Computed values

With r²SCAN, we obtain for Sr2LaAu6 [P6/mmm] a reflection dip wavelength λ_dip of 420 nm and a R_min at the reflectivity dip of 29 %.